Simulation summary

Crystal	Symmetry	Theory	Result
NiGe4	P3121	DFT (PBEsol)	unit cell volume (15 atoms) 245.5 Å³; volume per atom 16.36 Å³
AlScN2	C2/m	DFT (PBEsol)	unit cell volume 237.1 Å³; number of formula units Z 6
Fe7O10	P-1	r2SCAN+U	unit cell volume (17 atoms) 176.3 Å³; volume per atom 10.37 Å³
Ga2ZnRh3FeTi	Pmm2	r2SCAN meta-GGA	unit cell volume 108.0 Å³; number of atoms in the cell 8
ordered PbHf0.5Ti0.5O3	R3m	WC	unit cell volume (hexagonal axes, 30 atoms) 392.9 Å³
Sn9TiO20	C2/m	r2SCAN meta-GGA	unit cell volume (Z = 2) 715.2 Å³
MgMoIr2	P4/mmm	TM	unit cell volume (Z = 1) 59.05 Å³; volume per atom 14.76 Å³
bismuth sulphate	R-3c	r2SCAN meta-GGA	unit cell volume (hexagonal axes, 102 atoms) 1776 Å³
ordered MoSe0.75Te1.25	Cm	DFT-LDA	unit cell volume 538.6 Å³; number of atoms in the cell 24
SnNiLa2	R3m	vdW-DF	unit cell volume (hexagonal axes, Z = 3) 335.8 Å³; volume per atom 27.98 Å³
C20H8Cl2Mn2O8S2	P-1	r2SCAN+rVV10	unit cell volume (Z = 1) 536.9 Å³
AuLaBaS2Se	Cmcm	r2SCAN+D4	unit cell volume 650.4 Å³; number of atoms in the cell 24; volume per atom 27.10 Å³
titanium orthosilicate	P63mc	DFT (PBEsol)	unit cell volume 247.2 Å³; number of formula units Z 2
Fe2Zr2AsI	R3m	DFT (PBEsol)	unit cell volume (hexagonal axes) 313.3 Å³; number of formula units Z 3
ZrTiV4Mo6	C2/m	mBEEF	unit cell volume (24 atoms) 359.7 Å³; volume per atom 14.99 Å³
Hf2N2Se	P-3m1	optB86b-vdW	unit cell volume (5 atoms) 74.41 Å³; volume per atom 14.88 Å³